Crystal & Symmetry & Method & Result \\
\hline
dimolybdenum phosphide (Mo2P) & I41/amd & PET-OMat-S (machine-learned potential) & volume of the unit cell 188.3 Å³; number of atoms in the cell 12; volume per atom 15.69 Å³ \\
rock-salt hafnium carbide & - & RPBE & volume of the unit cell (8 atoms) 102.7 Å³; volume per atom 12.84 Å³ \\